Simulation summary

r2SCAN meta-GGA gives Sr2Ca3Rh2 (C2/m) a width of the hyperbolic region of 0.00 eV and an absorptive part ε<sub>2</sub> of the interband dielectric function averaged from 800 to 2500 nm of 24.

r2SCAN+rVV10 gives orthorhombic ZrPtGe(001) deposited on hexagonal Ti(0001) a work of separation of 4.44 J m-2, a minimum distance across the interface d<sub>min</sub> of 2.47 Å and a Φ(ZrPtGe) − Φ(Ti) of -0.19 eV.